Cu2AlSeS2 (Cc) | r²SCAN (remark: metallic, and in good metals electrons carry most of the heat) | bulk/shear modulus ratio 2.89 | longitudinal acoustic velocity 5.23 km s⁻¹ | transverse acoustic velocity 2.55 km s⁻¹ | average elastic wave velocity vm 2.86 km s⁻¹ | Debye temperature TD 319 K | minimum lattice thermal conductivity κ_min 0.80 W/mK
MnCr2V3(PO4)6 (P1) | r2SCAN+U shifted to the HSE06 gap | long-wavelength refractive index 1.98 | clamped-ion dielectric permittivity ε(∞) 3.93 | n at 589 nm 1.78 | optical birefringence (λ → ∞) 0.044 | Δn(589 nm) 0.142 | absorption threshold for vertical transitions at α = 1 μm⁻¹ 1.60 eV
PbZrO3 (P21/c), 600 K | r²SCAN | 50% quantile of the κL-weighted phonon frequency distribution for a 100 nm grain size 44 cm-1 | 90% quantile of the κL-weighted phonon frequency distribution for a 100 nm grain size 300 cm-1
AgHg2BSe4 (I-4), conduction electrons | r2SCAN with spin–orbit coupling (remark: The undoped crystal's own electrons and holes change the coefficient by 10 μV/K or more up to 10¹⁸ per cm³ at 600 K and up to 10¹⁹ at 900 K, and the second set's often at heavier doping and lower temperature too. Those values hang on the gap, and on giving electrons and holes the same relaxation time. r2SCAN usually makes a gap too narrow. HSE06 gives these bands a gap of 0.59 eV) | Seebeck coefficient at 300 K and a carrier concentration of 1e+18 cm⁻³ -111 μV/K | Seebeck coefficient at 300 K and a carrier concentration of 1e+19 cm⁻³ -46 μV/K
Ti3Co (Immm) | GGA-PBEsol | frequency of the lowest Γ-point optical mode (negative values denote imaginary frequencies) 146.2 cm-1
BiB2O4(OH) (P31) | r2SCAN shifted to the HSE06 gap | long-wavelength refractive index 1.95 | clamped-ion dielectric permittivity ε(∞) 3.79 | n at 589 nm 1.98 | optical birefringence (λ → ∞) 0.016 | Δn(589 nm) 0.018 | Abbe's number 36
Y6ZrO12(10-11) slab (R-3), top layer O, then O and Y | r²SCAN | site-projected magnetic moment of the outermost O atoms 0.82 μ_B
C18H10N2O (P-1) | HSE06 | theoretical band-gap energy 2.55 eV